| crystal | space group | method | result |
|---|---|---|---|
| Hf$_{2}$Nb$_{2}$TaTi$_{4}$ | P$\bar{1}$, triclinic | DFT (r2SCAN) | C$_{45}$ -0.3 GPa; C$_{46}$ -10.9 GPa; C$_{56}$ 2.9 GPa |
| FeGaPt$_{14}$ | Amm2, orthorhombic | DFT (r2SCAN) | net magnetization 0.00 μB per atom |